DFT results

[r2SCAN meta-GGA] B₃CsO₉Zn₄ [No. 13], at 600 kelvin: single-grain lattice thermal conductivity κ_l (a axis, 100 nm grain) = 0.84 W m⁻¹ K⁻¹, κ_L along b in a single 100 nm grain = 1.2 W m⁻¹ K⁻¹, lattice thermal conductivity along the c axis within a single 100 nm grain = 0.81 W m⁻¹ K⁻¹
[r²SCAN+rVV10] BiSiTe₃ [No. 162], at 600 kelvin: single-grain lattice thermal conductivity κ_l (a axis, 100 nm grain) = 1.1 W m⁻¹ K⁻¹, κ_L along b in a single 100 nm grain = 1.1 W m⁻¹ K⁻¹, lattice thermal conductivity along the c axis within a single 100 nm grain = 0.34 W m⁻¹ K⁻¹